{"formula": "amorphous Hf42Al25La21Zr12 oxide", "xc": "r²SCAN+rVV10", "remark": "a learned potential made the glass", "mass density ρ_m [g/cm³]": 6.942, "elastic modulus [GPa]": 128, "mean cationic coordination number ⟨CN⟩": 6.03, "average distance between bonded atoms [Å]": 2.157, "formation energy [eV atom⁻¹]": -3.63}
{"formula": "Cs6OTe2", "sg": "P-3m1", "xc": "r2SCAN", "mean phonon thermal conductivity κ_ph at a temperature of 300 K [W/m·K]": 0.320, "phonon thermal conductivity perpendicular to the c-axis at 300 K [W/m·K]": 0.349, "lattice thermal conductivity κ_L along c at 300 K [W/m·K]": 0.262, "average lattice thermal conductivity of the isotopically pure crystal at 300 K [W/m·K]": 0.320}
{"formula": "Cu3Zn4Ga", "sg": "Pmma", "xc": "r2SCAN", "imaginary dielectric function ε_2 (interband only) at 0.5 eV": 96, "imaginary dielectric function ε_2 (interband only) at 0.75 eV": 50, "imaginary dielectric function ε_2 (interband only) at 1 eV": 27, "imaginary dielectric function ε_2 (interband only) at 1.25 eV": 20, "imaginary dielectric function ε_2 (interband only) at 1.5 eV": 21, "imaginary dielectric function ε_2 (interband only) at 2 eV": 29}
{"formula": "HfIr2Cu", "sg": "P4/mmm", "xc": "HSE06", "lowest Γ-point phonon frequency excluding acoustic modes (imaginary reported as negative) [cm^-1]": 104.1}
{"formula": "SrMg2In3", "sg": "P63/mmc", "xc": "r2SCAN", "electron occupation of the 5s subshell per indium atom": 1.5, "DOS-weighted average of E − E_F over occupied In 5s states [eV]": -5.23, "electron occupation of the 5p subshell per indium atom": 2.7, "DOS-weighted average of E − E_F over occupied In 5p states [eV]": -2.29}
{"formula": "amorphous Hf75Si9Zr9Ta7 oxide", "xc": "r²SCAN with HSE06's shift", "remark": "a learned potential made the glass", "computed optical band gap (Tauc) [eV]": 5.216, "refractive index (633 nm)": 2.069}
{"formula": "a-TiSiOx (Ti:Si = 62:38)", "xc": "r²SCAN+rVV10", "remark": "a learned potential made the glass", "mass density ρ_m [g/cm³]": 3.092, "elastic modulus [GPa]": 80.848, "mean cationic coordination number ⟨CN⟩": 4.793, "average distance between bonded atoms [Å]": 1.808, "formation energy [eV atom⁻¹]": -3.135}
{"formula": "L21 Ru2MnSn", "xc": "r²SCAN with spin–orbit coupling", "anisotropy constant K [MJ/m³]": 3.38, "magnetocrystalline anisotropy (MCA) [meV per magnetic atom]": 1.3}
{"formula": "LaBN2", "sg": "R-3m", "case": "-2.25% biaxial strain in the (10-10) plane", "xc": "PBEsol", "lowest Γ-point phonon frequency excluding acoustic modes (imaginary reported as negative) [cm^-1]": 215.0, "mean phonon thermal conductivity κ_ph at a temperature of 300 K [W/m·K]": 13.25, "phonon thermal conductivity perpendicular to the c-axis at 300 K [W/m·K]": 13.99, "lattice thermal conductivity κ_L along c at 300 K [W/m·K]": 11.77, "average lattice thermal conductivity of the isotopically pure crystal at 300 K [W/m·K]": 13.28}
{"formula": "Mg3W2Al18", "sg": "Fd-3m", "xc": "r2SCAN", "density of states at the Fermi level with spin-orbit coupling [per eV per atom]": 0.24, "cohesion energy calculated with SO coupling [eV atom⁻¹]": 3.80}
{"formula": "K3NO4", "sg": "Pnma", "xc": "r2SCAN", "valence-band separation E_v1 − E_v2 [eV]": 0.00}
{"formula": "RbCaMnCl6", "sg": "C2", "xc": "r²SCAN+U+rVV10", "electron effective mass for density of states calculations [mₑ]": 8.3, "electron effective density of states (Nc) at 300 K [cm^-3]": 6e+20, "energy offset of the next same-spin conduction band [eV]": 4.64, "separation between the spin-up and spin-down conduction band minima [eV]": 2.61, "hole effective mass [mₑ]": 16, "hole DOS mass m_dh [mₑ]": 11}
{"formula": "Cu3Au6Zn2", "sg": "P-1", "xc": "r2SCAN", "density of states at the Fermi level with spin-orbit coupling [per eV per atom]": 0.28}
{"formula": "MgCdTe2", "sg": "R3m", "case": "holes", "xc": "r²SCAN with spin–orbit coupling", "thermopower at 600 K for a doping level of 1e+18 cm⁻³ [uV/K]": 583, "thermopower at 600 K for a doping level of 1e+19 cm⁻³ [uV/K]": 387, "thermopower at 600 K for a doping level of 1e+20 cm⁻³ [uV/K]": 207, "thermopower at 600 K for a doping level of 1e+21 cm⁻³ [uV/K]": 69}
{"formula": "SrSnSe2", "sg": "Pmc21", "xc": "r²SCAN+rVV10", "E_hull [meV atom⁻¹]": 17, "cohesive energy per atom [eV atom⁻¹]": 4.12, "mass per unit volume [g/cm³]": 5.44, "formation energy with SOC [eV atom⁻¹]": -1.412}
{"formula": "Cd4TeS7", "sg": "R3", "xc": "r²SCAN+rVV10", "mass per unit volume [g/cm³]": 4.99, "signed distance to the hull of all other phases (positive above) [meV atom⁻¹]": 71, "cohesive energy per atom [eV atom⁻¹]": 2.90}
{"formula": "Y5P4S", "sg": "I4/m", "xc": "r²SCAN+rVV10", "elongation of the equilibrium morphology": 1, "ECS flatness": 1.005, "average surface energy γ_avg of the Wulff particle [J/m2]": 0.96, "formation energy of a 5-nanometer particle [eV atom⁻¹]": -1.833, "sphericity of the equilibrium crystal shape": 0.81}
{"formula": "Sr2ScInS5", "sg": "Cmc21", "xc": "r2SCAN", "mean Sr Bader volume [Å3]": 18.8, "mean Sc Bader volume [Å3]": 10.5, "mean In Bader volume [Å3]": 17.2, "mean S Bader volume [Å3]": 29.6}
{"formula": "a-Si0.36Se0.33Te0.31", "xc": "r²SCAN with HSE06's shift", "remark": "a learned potential made the glass", "refractive index (1550 nm)": 2.471}
{"formula": "monoclinic ZrO2", "sg": "P21/c", "case": "F–Ti defect pair (F_i–Ti_Zr)", "xc": "HSE06", "remark": "Ti_Zr–F_i(+1) can rearrange into a lower defect; Ti_Zr–F_i(+1) is lower with its parts further apart; the host may rearrange around Ti_Zr–F_i(+1); a lower state of Ti_Zr–F_i(+1) may be missing; Ti_Zr–F_i can rearrange into a lower defect; F_i(+1) can rearrange into a lower defect; F_i can rearrange into a lower defect", "binding energy of the complex ((Ti_Zr–F_i)• from Ti_Zr× + F_i•, positive if bound) [eV]": 0.17}
{"formula": "BaP4Te2", "sg": "Pnma", "case": "Ge-for-P substitution (Ge_P), Wyckoff 4c, x = 0.38, y = 0.25, z = 0.12, in the chemical potential limit that most favors the defect", "xc": "r²SCAN+rVV10 with HSE06 band edges", "ΔH_f (E_F = E_VBM + E_g/2) [eV]": 0.45}
{"formula": "Rb2Np3ZrO12", "sg": "R-3m", "xc": "r²SCAN+U", "E_hull [meV atom⁻¹]": 44, "mass per unit volume [g/cm³]": 5.92}
{"formula": "Ca2MgN2", "sg": "P21/c", "case": "at T = 600 K", "xc": "r2SCAN", "cubic-to-harmonic force ratio in percent at classical thermal displacements": 22, "percent 4-phonon contribution to τ⁻¹ of heat-carrying phonons": 6, "off-diagonal contribution to lattice thermal conductivity in percent": 22}
{"formula": "LaRh2Si2O", "sg": "I4/mmm", "xc": "r2SCAN", "electronic density of states near the Fermi level (within about 0.4 eV) [states/eV per atom]": 0.387}